Calculated properties

[r2SCAN] InNi2Tb2 in P4/mbm: Vzz(Ni) = 6.54 ×10²¹ V/m², EFG asymmetry parameter η at the Ni site = 0.10, modulus of the nickel nuclear quadrupole coupling e²Qq/h = 25.6 MHz, highest NQR transition frequency for Ni = 12.8 MHz, Vzz(In) = 8.73 ×10²¹ V/m², EFG asymmetry parameter η at the In site = 0.00
[r2SCAN] NiScP in Pnma: Vzz(Sc) = -1.15 ×10²¹ V/m², EFG asymmetry parameter η at the Sc site = 0.72, modulus of the scandium nuclear quadrupole coupling e²Qq/h = 6.14 MHz, highest NQR transition frequency for Sc = 1.24 MHz, Vzz(Ni) = 1.47 ×10²¹ V/m², EFG asymmetry parameter η at the Ni site = 0.38
[r²SCAN+rVV10] NpBi2Rb3Se6 in C2/m: Vzz(Bi) = -4.40 ×10²¹ V/m², EFG asymmetry parameter η at the Bi site = 0.00, modulus of the bismuth nuclear quadrupole coupling e²Qq/h = 44.9 MHz, highest NQR transition frequency for Bi = 7.49 MHz
[r2SCAN] Li4Ag4Al in I4/mmm: Vzz(Li) = -0.03 ×10²¹ V/m², Vzz(Ag) = 5.06 ×10²¹ V/m², EFG asymmetry parameter η at the Ag site = 0.91, Vzz(Al) = 0.97 ×10²¹ V/m², EFG asymmetry parameter η at the Al site = 0.00, modulus of the aluminum nuclear quadrupole coupling e²Qq/h = 3.44 MHz
[r²SCAN+rVV10] PbGa2I6 in R3: Vzz(Pb) = -3.63 ×10²¹ V/m², EFG asymmetry parameter η at the Pb site = 0.00
[r2SCAN] RbO2 in Immm: Vzz(Rb) = 2.00 ×10²¹ V/m², EFG asymmetry parameter η at the Rb site = 0.01, modulus of the rubidium nuclear quadrupole coupling e²Qq/h = 6.46 MHz, highest NQR transition frequency for Rb = 3.23 MHz, Vzz(O) = -24.2 ×10²¹ V/m², EFG asymmetry parameter η at the O site = 0.89
[r2SCAN] VCeOTe2 in C2/m: Vzz(O) = 1.87 ×10²¹ V/m², EFG asymmetry parameter η at the O site = 0.09, modulus of the oxygen nuclear quadrupole coupling e²Qq/h = 1.16 MHz, highest NQR transition frequency for O = 0.347 MHz
[r2SCAN] BaMnPdAs2 in I-4m2: Vzz(Ba) = -2.77 ×10²¹ V/m², EFG asymmetry parameter η at the Ba site = 0.00, modulus of the barium nuclear quadrupole coupling e²Qq/h = 15.8 MHz, highest NQR transition frequency for Ba = 7.91 MHz, Vzz(Mn) = 2.45 ×10²¹ V/m², EFG asymmetry parameter η at the Mn site = 0.51
[r2SCAN] NiCoTh2 in P2_1/m: Vzz(Co) = -4.98 ×10²¹ V/m², EFG asymmetry parameter η at the Co site = 0.63, modulus of the cobalt nuclear quadrupole coupling e²Qq/h = 50.6 MHz, highest NQR transition frequency for Co = 10.4 MHz, Vzz(Ni) = 4.81 ×10²¹ V/m², EFG asymmetry parameter η at the Ni site = 0.72
[r2SCAN] NiFe3As8 in P2/m: Vzz(Ni) = -2.36 ×10²¹ V/m², EFG asymmetry parameter η at the Ni site = 0.62, modulus of the nickel nuclear quadrupole coupling e²Qq/h = 9.26 MHz, highest NQR transition frequency for Ni = 4.91 MHz
[r2SCAN] Fe4PdAl5 in P4/mmm: Vzz(Pd) = -2.08 ×10²¹ V/m², EFG asymmetry parameter η at the Pd site = 0.00, modulus of the palladium nuclear quadrupole coupling e²Qq/h = 33.2 MHz, highest NQR transition frequency for Pd = 9.95 MHz
[r2SCAN] Ag7Zn2Ga2 in Imm2: Vzz(Ga) = 3.92 ×10²¹ V/m², EFG asymmetry parameter η at the Ga site = 0.23, modulus of the gallium nuclear quadrupole coupling e²Qq/h = 16.2 MHz, highest NQR transition frequency for Ga = 8.18 MHz
[r²SCAN+rVV10] BiAuY4Se2 in P2/m: Vzz(Bi) = 10.3 ×10²¹ V/m², modulus of the bismuth nuclear quadrupole coupling e²Qq/h = 105 MHz, highest NQR transition frequency for Bi = 17.3 MHz
[r²SCAN+rVV10] CuK4CsSb2 in R-3m: Vzz(Cs) = 0.032 ×10²¹ V/m², EFG asymmetry parameter η at the Cs site = 0.00, modulus of the cesium nuclear quadrupole coupling e²Qq/h = 0.0027 MHz, highest NQR transition frequency for Cs = 0.0006 MHz, Vzz(Cu) = -8.01 ×10²¹ V/m², EFG asymmetry parameter η at the Cu site = 0.00
[r2SCAN] Ta6InCl18 in R-3: Vzz(In) = -0.45 ×10²¹ V/m², EFG asymmetry parameter η at the In site = 0.00, modulus of the indium nuclear quadrupole coupling e²Qq/h = 8.33 MHz, highest NQR transition frequency for In = 1.39 MHz, Vzz(Ta) = -13.0 ×10²¹ V/m², EFG asymmetry parameter η at the Ta site = 0.05
[r2SCAN] PdLi4GeO6 in C2: Vzz(Ge) = 1.33 ×10²¹ V/m², EFG asymmetry parameter η at the Ge site = 0.81, modulus of the germanium nuclear quadrupole coupling e²Qq/h = 6.32 MHz, highest NQR transition frequency for Ge = 0.996 MHz
[r2SCAN] dimagnesium plumbide in Pnma: Vzz(Pb) = -10.4 ×10²¹ V/m², EFG asymmetry parameter η at the Pb site = 0.82
[r²SCAN+rVV10] bismuth(V) fluoride in I4/m: Vzz(Bi) = 67.6 ×10²¹ V/m², EFG asymmetry parameter η at the Bi site = 0.00, modulus of the bismuth nuclear quadrupole coupling e²Qq/h = 690 MHz, highest NQR transition frequency for Bi = 115 MHz
[r2SCAN] caesium dihydrogen phosphate in P2_1/c: Vzz(Cs) = -1.09 ×10²¹ V/m², EFG asymmetry parameter η at the Cs site = 0.55, modulus of the cesium nuclear quadrupole coupling e²Qq/h = 0.091 MHz, highest NQR transition frequency for Cs = 0.019 MHz, Vzz(P) = -3.77 ×10²¹ V/m², EFG asymmetry parameter η at the P site = 0.73
[r2SCAN] Ni6YGe4 in P-6m2: Vzz(Y) = -3.91 ×10²¹ V/m², EFG asymmetry parameter η at the Y site = 0.00
[r²SCAN+U] LiCuF3 in Cc: Vzz(Li) = 0.068 ×10²¹ V/m², EFG asymmetry parameter η at the Li site = 0.61, modulus of the lithium nuclear quadrupole coupling e²Qq/h = 0.066 MHz, highest NQR transition frequency for Li = 0.035 MHz, Vzz(Cu) = -23.2 ×10²¹ V/m², EFG asymmetry parameter η at the Cu site = 0.59
[r2SCAN] BaSrCa5 in C2/c: Vzz(Ba) = -3.25 ×10²¹ V/m², EFG asymmetry parameter η at the Ba site = 0.40, modulus of the barium nuclear quadrupole coupling e²Qq/h = 18.5 MHz, highest NQR transition frequency for Ba = 9.52 MHz, Vzz(Sr) = 0.85 ×10²¹ V/m², EFG asymmetry parameter η at the Sr site = 0.49
[r2SCAN] Li2La2O2TeSe in P4mm: Vzz(Li) = 0.053 ×10²¹ V/m², EFG asymmetry parameter η at the Li site = 0.08, modulus of the lithium nuclear quadrupole coupling e²Qq/h = 0.051 MHz, highest NQR transition frequency for Li = 0.026 MHz, Vzz(O) = 0.31 ×10²¹ V/m², EFG asymmetry parameter η at the O site = 0.96
[r2SCAN] GdZnAsO in P4/nmm: Vzz(Gd) = 15.7 ×10²¹ V/m², EFG asymmetry parameter η at the Gd site = 0.00, modulus of the gadolinium nuclear quadrupole coupling e²Qq/h = 483 MHz, highest NQR transition frequency for Gd = 242 MHz, Vzz(Zn) = -0.86 ×10²¹ V/m², EFG asymmetry parameter η at the Zn site = 0.00
[r2SCAN] ZnMnAlS4 in Imma: Vzz(Zn) = -0.42 ×10²¹ V/m², EFG asymmetry parameter η at the Zn site = 0.12, modulus of the zinc nuclear quadrupole coupling e²Qq/h = 1.24 MHz, highest NQR transition frequency for Zn = 0.372 MHz, Vzz(Mn) = 1.37 ×10²¹ V/m², EFG asymmetry parameter η at the Mn site = 0.15
[r2SCAN] TaPaIn2O8 in Cmmm: Vzz(Ta) = 14.9 ×10²¹ V/m², EFG asymmetry parameter η at the Ta site = 0.55, modulus of the tantalum nuclear quadrupole coupling e²Qq/h = 1143 MHz, highest NQR transition frequency for Ta = 237 MHz
[r²SCAN+rVV10] Rb2CdU3S8 in R3m: Vzz(Cd) = 3.90 ×10²¹ V/m², EFG asymmetry parameter η at the Cd site = 0.00
[r2SCAN] Zn4KSbO7 in P6_3mc: Vzz(K) = 0.00 ×10²¹ V/m², Vzz(Sb) = 0.66 ×10²¹ V/m², EFG asymmetry parameter η at the Sb site = 0.00, modulus of the antimony nuclear quadrupole coupling e²Qq/h = 8.67 MHz, highest NQR transition frequency for Sb = 2.60 MHz
[r²SCAN+U] FeRaTeO6 in P312: Vzz(Ra) = -31.7 ×10²¹ V/m², EFG asymmetry parameter η at the Ra site = 0.17, Vzz(Fe) = 1.36 ×10²¹ V/m², EFG asymmetry parameter η at the Fe site = 0.61, Vzz(Te) = -5.68 ×10²¹ V/m², EFG asymmetry parameter η at the Te site = 0.80
[r2SCAN] SnPdLu in P-62m: Vzz(Lu) = -7.21 ×10²¹ V/m², EFG asymmetry parameter η at the Lu site = 0.63, modulus of the lutetium nuclear quadrupole coupling e²Qq/h = 608 MHz, highest NQR transition frequency for Lu = 125 MHz, Vzz(Sn) = -8.30 ×10²¹ V/m², EFG asymmetry parameter η at the Sn site = 0.65
[r²SCAN+rVV10] AgYSe2 in R-3m: Vzz(Ag) = -19.0 ×10²¹ V/m², EFG asymmetry parameter η at the Ag site = 0.00, Vzz(Y) = 0.89 ×10²¹ V/m², EFG asymmetry parameter η at the Y site = 0.00, Vzz(Se) = 11.7 ×10²¹ V/m², EFG asymmetry parameter η at the Se site = 0.00
[r2SCAN] HgRa2F8 in Immm: Vzz(Ra) = -5.41 ×10²¹ V/m², EFG asymmetry parameter η at the Ra site = 0.74